1. In2GaAs3 in C2/m: r²SCAN density of states within about 0.4 eV of the Fermi level 0.304 states/eV per atom
2. orthorhombic Cu2 O3 Sr1 in Pmmn, no. 59, under uniaxial strain of -3% in the [001] direction: BLYP density of states within about 0.4 eV of the Fermi level 0.340 states/eV per atom, energy relative to the unstrained cell 3.940 meV/atom, uniaxial stress, positive in tension -3.000 GPa
3. MgPd5Te in P4/mmm, neutral Te vacancy, 28-atom cell: HSE12 density of states within about 0.4 eV of the Fermi level 0.278 states/eV per atom
4. CoAl11 in P-3m1, Pt substituting for Co, 1 in 4: MS-PBEl density of states within about 0.4 eV of the Fermi level 0.408 states/eV per atom, spin polarisation near the Fermi level -2.37 %, largest spin moment on one atom 0.892 μB
5. monoclinic Co6 Cu1 in C2/m, no. 12, Ru_Co center (next to 10 Co and 2 Cu), 1 out of 30: GGA-PBEsol density of states within about 0.4 eV of the Fermi level 1.098 states/eV per atom, spin polarisation near the Fermi level -54.19 %, net spin moment of the cell 47.24 μB, largest spin moment on one atom 1.711 μB
6. cubic F6 Fe1 Zr1 in Fm-3m, no. 225, Bi_Zr center, 1 out of 4: GGA-PBEsol density of states within about 0.4 eV of the Fermi level 0.346 states/eV per atom, spin polarisation near the Fermi level -100 %, net spin moment of the cell 17 μB, largest spin moment on one atom 3.661 μB
7. orthorhombic In1 Ni2 Y1 in Pmma, no. 51: LDA+U density of states within about 0.4 eV of the Fermi level 0.679 states/eV per atom
8. orthorhombic Al10 Mo1 Nb2 Pt2 W1 in Fmm2, no. 42, external pressure of 7.5 GPa: GGA-PBEsol density of states within about 0.4 eV of the Fermi level 0.428 states/eV per atom
9. hexagonal Sb3 Se1 Zr5 in P6₃/mcm, no. 193, Seᵢ× center, 36-atom simulation cell: LDA density of states within about 0.4 eV of the Fermi level 0.598 states/eV per atom
10. cubic Al3 Ir1 Ti1 in Pm-3m, no. 221, V_Ti× center, 30-atom simulation cell: GGA-PBEsol density of states within about 0.4 eV of the Fermi level 0.674 states/eV per atom, net spin moment of the cell 0.001 μB, largest spin moment on one atom 0.000 μB
11. monoclinic C5 Ti1 Zr4 in C2/m, no. 12, Hf_Zr center (site 1 of 2), 1 out of 12: r²SCAN density of states within about 0.4 eV of the Fermi level 0.143 states/eV per atom
12. tetragonal Se1 Ta2 in P4/nmm, no. 129, Sb_Ta center (13-fold site), doped with 25% antimony: LDA (remark: doubtful: the average over energy may be far from the value at the Fermi level itself, and can even change the other way) density of states within about 0.4 eV of the Fermi level 0.545 states/eV per atom
13. monoclinic Cu9 Mg2 Sc1 in C2/m, no. 12: GGA-PBEsol density of states within about 0.4 eV of the Fermi level 0.478 states/eV per atom
14. Ru3Pt in P63/mmc, Mn substituting for Ru, 8.33% Mn: HSE density of states within about 0.4 eV of the Fermi level 0.709 states/eV per atom, spin polarisation near the Fermi level -2.87 %, net spin moment of the cell 1.14 μB, largest spin moment on one atom 4.055 μB
15. monoclinic Bi1 La1 Se1 Y1 in Cm, no. 8: SOGGA density of states within about 0.4 eV of the Fermi level 0.432 states/eV per atom
16. monoclinic Pt5 Se7 Te3 in Cm, no. 8: rev-vdW-DF2 density of states within about 0.4 eV of the Fermi level 0.323 states/eV per atom
17. hexagonal Al4 Zr5 in P6₃/mcm, no. 193, In_Al center (13-fold site), 1 out of 16: MS-B86bl density of states within about 0.4 eV of the Fermi level 0.849 states/eV per atom
18. trigonal Hf1 Se2 Te2 Zr1 in P-3m1, no. 164, (2+2) SL: LDA density of states within about 0.4 eV of the Fermi level 0.265 states/eV per atom
19. orthorhombic plutonium monosilicide (PuSi) in Pnma, no. 62, Ge_Si center, doped with 25% germanium: LDA (VWN) density of states within about 0.4 eV of the Fermi level 2.920 states/eV per atom, spin polarisation near the Fermi level 80.94 %, net spin moment of the cell 22.7 μB, largest spin moment on one atom 4.985 μB
20. monoclinic Pt4 Si4 Ti3 Zr1 in Pm, no. 6: optB88-vdW density of states within about 0.4 eV of the Fermi level 0.421 states/eV per atom
21. monoclinic As8 Cd3 Ge2 Pb2 Zn1 in C2, no. 5: HSE density of states within about 0.4 eV of the Fermi level 0.107 states/eV per atom
22. orthorhombic Co4 Sc3 Si4 in Immm, no. 71: GAM density of states within about 0.4 eV of the Fermi level 0.715 states/eV per atom
23. tetragonal Mg1 Rh1 Zn1 in I4mm, no. 107: r2SCAN+rVV10+SOC density of states within about 0.4 eV of the Fermi level 0.268 states/eV per atom
24. trigonal Ga6 N1 Ti10 in P-31m, no. 162: BEEF-vdW density of states within about 0.4 eV of the Fermi level 0.944 states/eV per atom
25. Nb2Mo2C3 in C2/m: r²SCAN (remark: doubtful: the cell may not be fully relaxed) density of states within about 0.4 eV of the Fermi level 0.407 states/eV per atom
26. hexagonal Ir1 Nb1 Zn1 in P-62m, no. 189, Mg_Zn center, 1 out of 9: GGA-PBEsol density of states within about 0.4 eV of the Fermi level 0.724 states/eV per atom
27. cubic Ag1 Mg1 Sn1 in F-43m, no. 216: HSE density of states within about 0.4 eV of the Fermi level 0.300 states/eV per atom
28. Hf2NbAu in P4/mmm: MS1 density of states within about 0.4 eV of the Fermi level 0.967 states/eV per atom
29. Sc4Pt2AgCu in R-3m, neutral Pt vacancy, 32-atom cell: GGA-PBEsol density of states within about 0.4 eV of the Fermi level 0.750 states/eV per atom
30. ScCo2C in P6222, at 2.5 GPa: mBEEF density of states within about 0.4 eV of the Fermi level 0.779 states/eV per atom
31. cubic Ni4 Rh1 Ti1 in F-43m, no. 216: WC density of states within about 0.4 eV of the Fermi level 1.440 states/eV per atom
32. monoclinic Al5 In3 P6 Sb2 in Cm, no. 8: r2SCAN+D4+SOC density of states within about 0.4 eV of the Fermi level 0.077 states/eV per atom